SrMgSbBr (space group R-3m); r²SCAN+rVV10; formation energy relative to the convex hull: 23 meV atom⁻¹; cohesive energy per atom: 3.48 eV/atom; mass density: 4.10 g cm⁻³; formation energy E_f calculated with spin–orbit coupling (SOC): -1.467 eV/atom
Sr₅Se₇ (space group P-1); r²SCAN+rVV10; bulk modulus: 36.4 GPa
Li₂EuSiO₄ (space group P3₁21); HSE06; theoretical Eg: 2.4 eV
TiS₂Cl₂ (space group C2/m); r²SCAN+rVV10; size of the Cl NMR quadrupolar coupling CQ: 16.8 MHz; highest nuclear quadrupole resonance frequency of chlorine: 9.59 MHz
LaGe₂ (space group I4₁/amd), on the lattice of LaSi2; PBEsol; minimum optical phonon frequency ω_min at the Γ point (imaginary modes negative): 63.22 1/cm
Cu₂AgZn₃ (space group P4/mmm); r2SCAN; reflectivity (450 nm): 46 %; reflectivity (550 nm): 65 %; reflectivity (633 nm): 94 %; reflectivity (650 nm): 95 %
In₆NP₂As₃ (space group P3m1), +1% biaxial strain in the (0001) plane; LDA; theoretical Eg: 0.0 eV
Sr₃ZrSi₂O₉ (space group P2₁/c); r2SCAN; elastic tensor component C11: 189 GPa; elastic tensor component C12: 60.0 GPa; elastic tensor component C13: 73.4 GPa; elastic tensor component C22: 176 GPa; elastic tensor component C23: 69.2 GPa; elastic tensor component C33: 171 GPa
CaMgAu₂In₂ (space group P-3m1); PET-MAD-S 1.6 (machine-learned potential); G_Hill: 20.69 GPa; VRH Young's modulus: 55.80 GPa; elastic modulus C11: 128.1 GPa; elastic modulus C12: 86.66 GPa; elastic modulus C13: 32.13 GPa; elastic modulus C33: 62.68 GPa
UMoO5 (space group Pcca), at 600 K; r²SCAN+U; lattice contribution to the thermal conductivity along a within one grain of size 100 nm: 2.9 W/(m K); lattice thermal conductivity along the b axis within a single 100 nm grain: 4.3 W/(m K); intragrain lattice thermal conductivity along c for a grain size of 100 nm: 2.1 W/(m K)
V₄Ni₅Rh₄ (space group I4/m); r2SCAN; unscreened Drude ħω_p: 2.33 eV; smallest eigenvalue of the unscreened plasma frequency tensor: 2.07 eV; lowest plasmon energy: 11.04 eV; solar energy absorption of an opaque layer: 33 %; luminous transmittance of a 10 nm thick film: 8 %; width of the photon-energy range with hyperbolic dispersion: 0.00 eV
Ca₂NbN₃ (space group Cmc2₁), at 600 K; r2SCAN; phonon frequency below which 50% of the heat is carried for a grain size of 100 nm: 100 1/cm; phonon frequency below which 90% of the heat is carried for a grain size of 100 nm: 232 1/cm
CaYAgSn (space group F-43m); r2SCAN; lightness in the CIE L*a*b* color space: 73; a* (CIELAB colour): 4; CIELAB b*: -8; CIE 1976 a,b chroma: 9
Rb₂PuBr₆ (space group P4/mnc); r²SCAN+rVV10; electron DOS mass mde: 6.7 m₀; effective DOS Nc (T = 300 K): 4.4e+20 per cm³; ΔE to next CB (same spin): 0.00 eV; separation between Ec↑ and Ec↓: 1.17 eV; effective mass of a hole (m*h): 2.3 m₀; hole DOS effective mass: 4.9 m₀
interface of Ag₀.₅K₀.₅TaO₃ with AgTaO₃, strained to AgTaO₃ (001); a dielectric-dependent hybrid + SOC; VBO (Ag0.5K0.5TaO3 − AgTaO3): -0.368 eV; theoretical band gap of Ag0.5K0.5TaO3: 3.58 eV; theoretical band gap of AgTaO₃: 3.32 eV
C10H18CuN4O14P4 (space group P-1); r²SCAN+rVV10; formation energy relative to the convex hull: 211 meV atom⁻¹; cohesive energy per atom: 4.69 eV/atom; mass density: 2.10 g cm⁻³
Na₃Mg₂SbS₆ (space group C2/m), compare: mixture; BEEF-vdW against the same mixture relaxed again; BEEF-vdW decomposition energy ΔEd (compound minus competing-phase mixture): -8 meV atom⁻¹
Fe₅₉Zr₁₇Ta₉Si₁₅ metallic glass (at.%); r2SCAN (remark: a learned potential made the glass; some cells are partly ordered); ρ: 8.04 g cm⁻³
LaPuN2I (space group P21/m); r2SCAN; formation energy relative to the convex hull: 0.0 meV atom⁻¹; cohesive energy per atom: 5.28 eV/atom; mass density: 7.31 g cm⁻³; formation energy E_f calculated with spin–orbit coupling (SOC): -1.694 eV/atom
KErO₂ (space group R-3m), substitutional N impurity at the O site (NO); r²SCAN with HSE06 band edges (remark: 4f levels left out); (+1/+2) defect level above the top of the valence band: 0.68 eV; (+1/+2) defect level below the bottom of the conduction band: 4.96 eV; (0/+1) defect level above the top of the valence band: 1.36 eV; (0/+1) defect level below the bottom of the conduction band: 4.28 eV
Ca2P2S6 (space group P21/c); r2SCAN (remark: without LO-TO splitting); maximum zone-center phonon frequency (no LO-TO splitting): 609 1/cm
C₄H₅BrN₂O (space group P-1), at 2 GPa; r²SCAN+D3(BJ); a-axis lattice constant: 6.207 Å; unit cell dimension b: 6.782 Å; length of lattice vector c: 6.818 Å; mass density: 2.345 g cm⁻³; average nearest-neighbour interatomic distance: 1.225 Å; shortest H nearest-neighbour distance: 1.006 Å
BaCu₂F₈ (space group I-4); r2SCAN; minimum copper–fluorine bond distance d_min: 1.73 Å; minimum barium–fluorine bond distance d_min: 2.59 Å
Sr3Ga3TaSi2O14 (space group P321); RPBE (remark: of the electrons alone, at long wavelengths); refractive index n: 1.84; birefringence: 0.0665